[r2SCAN] BiHf23O48 (space group Cm): net magnetic moment per formula unit = 0.00 μB
[r2SCAN] ZnB2O4 (space group I-42d, No. 122): magnetic moment per formula unit = 0.00 μB
[r2SCANh] Ba7CaSn12O32 (space group Cm): net magnetic moment = 0.00 μB per formula unit
[PW91] MnZnO2 (space group I41/amd) (remark: other calculations of this phase find no net moment): total magnetic moment per formula unit = 4.97 μB
[PBE] DyRuSi (space group Pnma, No. 62) (remark: other calculations of this phase find no net moment): net moment = 4.95 μB per formula unit
[LDA] C4H12Br4FeP (space group F-43m) (remark: other calculations of this phase find no net moment): magnetic moment = 5.00 μB/formula unit
[r2SCAN] Fe3Co5 (space group Pm, No. 6) (remark: another spin order may be lower): net moment = 17.00 μB per formula unit
[r2SCAN+rVV10] Ag2InGaSe2S2 (space group C2, No. 5): net moment per formula unit = 0.00 μB
[optB86b-vdW] HfBeSi (space group Pmmm, No. 47): net magnetic moment per formula unit = 0.00 μB
[r2SCAN] GaSb3O6 (space group P-1, No. 2): magnetic moment = 0.00 μB/formula unit
[r2SCAN] Fe5GaAl4 (space group Pmmm, No. 47): magnetic moment per formula unit = 0.00 μB
[PBEsol+SOC] CsErS2 (space group R-3m, No. 166) (remark: other calculations of this phase find no net moment): net magnetic moment = 2.86 μB/formula unit